First-principles data

BEEF-vdW run on intermetallic PtAg, (110)-oriented slab, about 8 Å thick ({100} on the underlying cubic axes), with Cd for the outermost Ag (remark: doubtful) finished: density of states within about 0.2 eV of the Fermi energy = 0.642 states/eV per atom
LDA run on HfZrTi2As2 (space group I4mm), at 2.5 GPa finished: density of states within about 0.2 eV of the Fermi energy = 0.497 states/eV per atom